{"compound": "Rb₄Pd", "space_group": "Pmmn", "method": "r²SCAN+rVV10, from the Fermi surface", "⟨ω_p⟩ [eV]": 2.69}
{"compound": "SbI₄", "space_group": "P4̄3m", "method": "r²SCAN+rVV10, from the Fermi surface", "⟨ω_p⟩ [eV]": 2.44}
{"compound": "K3BaNb4O12", "space_group": "Im-3m", "method": "r²SCAN+rVV10, from the Fermi surface", "⟨ω_p⟩ [eV]": 2.89}
{"compound": "W₆Ni₇", "space_group": "R3̄m", "method": "r²SCAN, from the Fermi surface", "⟨ω_p⟩ [eV]": 2.62}
{"compound": "LiAg₂Cd", "space_group": "Pmmn", "method": "r²SCAN, from the Fermi surface", "⟨ω_p⟩ [eV]": 7.28}
{"compound": "Cu₂SeS", "space_group": "P4̄m2", "method": "r²SCAN+rVV10, from the Fermi surface", "⟨ω_p⟩ [eV]": 5.23}
{"compound": "Ta₃C₂", "space_group": "R3̄c", "method": "r²SCAN, from the Fermi surface", "⟨ω_p⟩ [eV]": 3.92}
{"compound": "NiTh₂Te₆", "space_group": "Pm", "method": "r²SCAN, from the Fermi surface", "⟨ω_p⟩ [eV]": 2.02}
{"compound": "Ba₂HfTaO₆", "space_group": "Fm3̄m", "method": "r²SCAN, from the Fermi surface", "⟨ω_p⟩ [eV]": 3.59}
{"compound": "Lu₂AsTe", "space_group": "P6₃/mmc", "method": "r²SCAN+rVV10, from the Fermi surface", "⟨ω_p⟩ [eV]": 3.70}